DFT results

| compound | symmetry | functional | result |
|---|---|---|---|
| CHN5O2 | P2_1, No. 4 | r2SCAN+rVV10 | average Bader charge of C 1.46 e; average Bader charge of H 0.56 e; average Bader charge of O -0.46 e; average Bader charge of N -0.22 e |
| Li3NiFe3O8 | R-3m, No. 166 | r2SCAN+U | average Bader charge of Li 0.91 e; average Bader charge of Ni 1.51 e; average Bader charge of Fe 1.89 e; average Bader charge of O -1.24 e |
| Mg3Zn4Ga4 | Immm, No. 71 | r2SCAN | average Bader charge of Mg 1.58 e; average Bader charge of Zn -0.35 e; average Bader charge of Ga -0.84 e |
| Sr3SnN | Cmmm, No. 65 | r2SCAN+rVV10 | average Bader charge of Sr 1.31 e; average Bader charge of Sn -1.91 e; average Bader charge of N -2.02 e |
| Ba2CaBiO6 | R-3, No. 148 | r2SCAN | average Bader charge of Ba 1.60 e; average Bader charge of Ca 1.57 e; average Bader charge of Bi 2.60 e; average Bader charge of O -1.23 e |
| Sm3NiGaS7 | P6_3, No. 173 | r2SCAN | average Bader charge of Sm 1.98 e; average Bader charge of Ni 0.82 e; average Bader charge of Ga 1.32 e; average Bader charge of S -1.15 e |
| Rb3VO(CO3)(O2)2 | Cm, No. 8 | r2SCAN | average Bader charge of Rb 0.90 e; average Bader charge of V 2.22 e; average Bader charge of C 2.34 e; average Bader charge of O -0.91 e |
| Ca2YAl | P4mm, No. 99 | r2SCAN | average Bader charge of Ca 1.08 e; average Bader charge of Y 0.07 e; average Bader charge of Al -2.23 e |
| CaLa3Ga2 | Pmc2_1, No. 26 | r2SCAN | average Bader charge of Ca 1.18 e; average Bader charge of La 0.93 e; average Bader charge of Ga -1.98 e |
| KU2Se6 | Immm | r2SCAN+rVV10 | average Bader charge of K 0.82 e; average Bader charge of U 1.97 e; average Bader charge of Se -0.80 e |
| C14H6N4O7 | P21 | r2SCAN+rVV10 | average Bader charge of C 0.28 e; average Bader charge of H 0.11 e; average Bader charge of O -0.63 e; average Bader charge of N -0.03 e |
| RbHgSnTe3 | Cmcm, No. 63 | r2SCAN+rVV10 | average Bader charge of Rb 0.79 e; average Bader charge of Hg 0.06 e; average Bader charge of Sn 0.82 e; average Bader charge of Te -0.56 e |
| ordered FeSb1.5As0.5 | Pm, No. 6 | r2SCAN | average Bader charge of Fe 0.18 e; average Bader charge of Sb 0.01 e; average Bader charge of As -0.40 e |
| KAuSe3 | C2/c | r2SCAN+rVV10 | average Bader charge of K 0.83 e; average Bader charge of Au -0.06 e; average Bader charge of Se -0.26 e |
| Fe4Pd5Au | P4/mmm, No. 123 | r2SCAN | average Bader charge of Fe 0.61 e; average Bader charge of Pd -0.46 e; average Bader charge of Au -0.13 e |
| Ta2NiSi2 | C2/m, No. 12 | r2SCAN | average Bader charge of Ta 1.11 e; average Bader charge of Ni -1.00 e; average Bader charge of Si -0.61 e |
| La5Zn4Ga | P4/mmm, No. 123 | r2SCAN | average Bader charge of La 1.13 e; average Bader charge of Zn -1.09 e; average Bader charge of Ga -1.27 e |
| CaAgGa2Al | I-4m2, No. 119 | r2SCAN | average Bader charge of Ca 1.40 e; average Bader charge of Ag -0.66 e; average Bader charge of Ga -0.93 e; average Bader charge of Al 1.12 e |
| Cs2LiAg3F12 | R-3 | r2SCAN | average Bader charge of Cs 0.95 e; average Bader charge of Li 0.93 e; average Bader charge of Ag 1.53 e; average Bader charge of F -0.62 e |
| La8RuRh2Pd | P2/m | r2SCAN | average Bader charge of La 1.02 e; average Bader charge of Ru -2.10 e; average Bader charge of Rh -2.05 e; average Bader charge of Pd -1.92 e |
| TlAg(SeO3)2 | C2/c | r2SCAN | average Bader charge of Tl 1.74 e; average Bader charge of Ag 0.72 e; average Bader charge of Se 2.05 e; average Bader charge of O -1.09 e |
| Eu3Os2O10 | C2/m, No. 12 | r2SCAN | average Bader charge of Eu 2.06 e; average Bader charge of Os 2.40 e; average Bader charge of O -1.10 e |
| Y2Pd9Sb3 | C2/c, No. 15 | r2SCAN | average Bader charge of Y 1.83 e; average Bader charge of Pd -0.52 e; average Bader charge of Sb 0.34 e |
| Ca2NbMoO6 | P21/c | r2SCAN+U | average Bader charge of Ca 1.60 e; average Bader charge of Nb 2.83 e; average Bader charge of Mo 1.99 e; average Bader charge of O -1.34 e |
| Ba2(Se2O5)(SeO3) | P-1 | r2SCAN | average Bader charge of Ba 1.69 e; average Bader charge of Se 2.02 e; average Bader charge of O -1.18 e |
| ScMn3Pt4 | Pmma, No. 51 | r2SCAN | average Bader charge of Sc 1.67 e; average Bader charge of Mn 0.94 e; average Bader charge of Pt -1.12 e |
| Sr2Pt4Ga3Sb | P-4m2, No. 115 | r2SCAN | average Bader charge of Sr 1.45 e; average Bader charge of Pt -1.19 e; average Bader charge of Ga 0.51 e; average Bader charge of Sb 0.33 e |
| RbPdU2S4 | Cmcm, No. 63 | r2SCAN | average Bader charge of Rb 0.81 e; average Bader charge of Pd -0.05 e; average Bader charge of U 1.95 e; average Bader charge of S -1.16 e |
| Ca2TeO5 | P2_1/c, No. 14 | r2SCAN | average Bader charge of Ca 1.62 e; average Bader charge of Te 3.43 e; average Bader charge of O -1.33 e |
| CeMn(PO4)2 | P-3m1, No. 164 | r2SCAN+U | average Bader charge of Ce 2.51 e; average Bader charge of Mn 1.68 e; average Bader charge of P 3.89 e; average Bader charge of O -1.50 e |
| BiCoF6 | P-1, No. 2 | r2SCAN+U | average Bader charge of Bi 2.33 e; average Bader charge of Co 2.02 e; average Bader charge of F -0.72 e |
| Sc2Mn2Zn15 | R-3m, No. 166 | r2SCAN | average Bader charge of Sc 1.53 e; average Bader charge of Mn 0.31 e; average Bader charge of Zn -0.25 e |